First-principles data

R-3m Ba3Nb2O8(0001)/R-3m YOF(0001) interface
functional: r2SCAN+rVV10 with HSE06 band edges
valence offset (film less substrate): 2.01 eV
conduction offset (film less substrate): 1.54 eV

triclinic FeRu2(CO)6Cl6·8H2O (space group P-1, no. 2)
functional: r2SCAN+U+rVV10
Curie Weiss temperature: -0.67 K

monoclinic Ga3ThBr7 (gallium thorium bromide) (space group Cm, no. 8)
functional: r2SCAN+rVV10
electrons per atom (filled shells, Ga 4s): 1.9
band centre from the valence band top (filled shells, Ga 4s): -2.81 eV
electrons per atom (filled shells, Ga 4p): 0.9
electrons per atom (filled shells, Th 6d): 2.1
electrons per atom (filled shells, Th 5f): 0.6
band centre from the valence band top (filled shells, Th 5f): -1.55 eV

tetragonal Lu2PdAg intermetallic (space group P4/mmm, no. 123)
functional: r2SCAN+SOC
formation energy: -0.6 eV/atom

tetragonal MgNi2B2 (magnesium nickel boride) (space group I4/mmm, no. 139)
functional: DFT-r2SCAN
nearest neighbours (B–B): 1.78 Å
nearest neighbours (Ni–B): 2.09 Å
nearest neighbours (Mg–B): 2.58 Å

cubic Sc2CuAg intermetallic (space group Fm-3m, no. 225)
functional: DFT-r2SCAN
permittivity at 633 nm (ε1): -2.6
permittivity at 633 nm (ε2): 6.4

tetragonal Ti4CrFe3 intermetallic (space group P4/mmm, no. 123)
functional: DFT-r2SCAN
remark: metallic, and in good metals electrons carry most of the heat
bulk over shear modulus: 1.78
longitudinal sound speed: 6.92 km/s
transverse sound speed: 3.92 km/s
mean sound speed: 4.36 km/s
Debye temperature: 551 K
minimum lattice thermal conductivity: 1.5 W/(m K)

orthorhombic NaCuZrSe3 (sodium copper zirconium selenide) (space group Pnma, no. 62)
functional: r2SCAN shifted to the HSE06 gap
calculated onset above band gap: 0.15 eV
onset of direct absorption at 10 per μm: 2.41 eV
direct absorption at 589 nm: 7.8 per μm
efficiency of an ideal solar cell 0.5 μm thick by direct absorption: 21.5 %

1L-HfSSe/1L-WSi2N4
functional: r2SCAN+rVV10
binding energy: 16.86 meV/Å²
spacing: 3.393 Å
interface dipole: 0.12 eV

tetragonal ZrIn2 intermetallic (space group I41/amd, no. 141)
functional: DFT-r2SCAN
magnetic moment: 0.0 μB/atom

tetragonal Sr2PtN2 (strontium platinum nitride) (space group I4/mmm, no. 139)
functional: DFT-r2SCAN
gap slope with pressure: -11.4 meV/GPa
calculated gap slope with log volume: 0.87 eV
calculated least direct gap slope with log volume: 0.73 eV
log moment slope with log volume: 0.22
hydrostatic bulk modulus: 76.1 GPa

rhombohedral SrPd12B6 (strontium palladium boride) (space group R-3m, no. 166)
functional: DFT-r2SCAN
nearest neighbours (Pd–B): 2.20 Å
nearest neighbours (Sr–Pd): 3.39 Å

monoclinic Na2Ca3B5O8(SO4)2(OH)2Cl (space group C2/c, no. 15), T = 300 K
functional: DFT-r2SCAN
lattice thermal conductivity: 1.3 W/(m K)
lattice thermal conductivity in 100 nm grains: 1.2 W/(m K)
isochoric heat capacity: 2.23 MJ/(m³ K)

A15 Cr3Ge, Mn substituting for Ge, 1 in every 8 substituted
functional: DFT-r2SCAN
substitution energy: 1.0 eV

hexagonal HoNi4B (holmium nickel boride) (space group P6/mmm, no. 191)
functional: DFT-r2SCAN
interband ε2 (3 eV): 11
interband ε2 (5 eV): 7.4

monoclinic NiHf2S4 (nickel hafnium sulfide) (space group Cm, no. 8)
functional: DFT-r2SCAN
non-polar reference's energy above the crystal: 183 meV/atom

zinc-blende GaP (space group F-43m, no. 216), O substituting for P
functional: DFT-HSE06
transition level above valence band (+1/0): 1.34 eV
transition level below conduction band (+1/0): 0.93 eV
transition level above valence band (0/-1): 1.75 eV
transition level below conduction band (0/-1): 0.52 eV
experimental value: GaP (F-43m): defect level above the valence band = 1.4515 eV (for O, donor level, counted from valence band top, photoneutralization threshold), defect level below the conduction band = 0.896 eV (for O, deep donor)

SrAg2AlSi (space group Imm2)
functional: DFT-r2SCAN
bulk modulus: 70 GPa

I4/mmm Ca4Bi2O(001)/R-3m MgAl2Se4(0001) interface
functional: r2SCAN+rVV10 with HSE06 band edges
valence offset (film less substrate): 2.11 eV
conduction offset (film less substrate): 1.07 eV

rhombohedral FeScIn2O6 (iron scandium indium oxide) (space group R3, no. 146), T = 300 K
functional: r2SCAN+U
median free path (heat carriers): 90 nm
median speed (heat carriers): 3.4 km/s
median lifetime (heat carriers): 22 ps

orthorhombic BaTa2O6 (barium tantalum oxide) (space group Pbam, no. 55), T = 600 K
functional: DFT-r2SCAN
median free path (heat carriers): 3.2 nm
median speed (heat carriers): 2.8 km/s
median lifetime (heat carriers): 1.2 ps

monoclinic Y5P (yttrium phosphide) (space group C2/m, no. 12)
functional: PET-MAD-S 1.6 (machine-learned potential)
highest zone-centre vibration of the computed cell: 344.2 cm⁻¹

tetragonal La4NiHfTiN7 (space group P42mc, no. 105)
functional: DFT-PBEsol
density: 7.25 g/cm³
energy above competing phases: 49 meV/atom
states at Fermi level: 0.21 per eV per atom

orthorhombic ZnSiN2 (space group Pna21, no. 33)
functional: B3LYP
calculated least direct gap: 5.44 eV